With r²SCAN+rVV10, we obtain for cesium hexabromouranate(IV) [I4/mmm, #139] a volume of the conventional unit cell of 664.9 Å³, a number of atoms in the cell of 18 and a volume per atom of 36.94 Å³.
Calculations on rutile HfO<sub>2</sub> [P4<sub>2</sub>/mnm] with PBE+U yield a volume of the conventional unit cell of 76.06 Å³ and a number of atoms in the cell of 6.
Calculations on TlTeS [P21/c] with revTPSS yield a volume of the conventional unit cell of 345.6 Å³, a number of atoms in the cell of 12 and a volume per atom of 28.80 Å³.
Calculations on SnGeSi4 [P3m1] with LAK yield a volume of the conventional unit cell (6 atoms) of 141.1 Å³ and a volume per atom of 23.51 Å³.
Calculations on CaMgAu<sub>2</sub>Ga [F222] with optB88-vdW yield a volume of the conventional unit cell (Z = 4) of 432.7 Å³.
With vdW-DF3-opt2, we obtain for CuP<sub>2</sub> [P2<sub>1</sub>/c] a volume of the conventional unit cell (12 atoms) of 193.0 Å³.
With r²SCAN, we obtain for MgO a volume of the conventional unit cell (8 atoms) of 73.82 Å³.
With HSE06+D3, we obtain for InAlCl<sub>6</sub> [C2] a volume of the conventional unit cell of 406.1 Å³ and a number of atoms in the cell of 16.
With PBE0, we obtain for LaOs<sub>4</sub>Sb<sub>12</sub> [Im-3] a volume of the conventional unit cell of 806.1 Å³ and a number of atoms in the cell of 34.
With PBEsol, we obtain for Sr2InPO6 [P4/mmm] a volume of the conventional unit cell (10 atoms) of 121.8 Å³ and a volume per atom of 12.18 Å³.
With WC, we obtain for MgSc<sub>2</sub>In [Pmmm] a volume of the conventional unit cell (4 atoms) of 87.98 Å³.
Calculations on double perovskite Cs<sub>2</sub>NaScCl<sub>6</sub> [Fm-3m] with PET-OMat-S+D3(BJ) (machine-learned potential) yield a volume of the conventional unit cell (40 atoms) of 1153 Å³.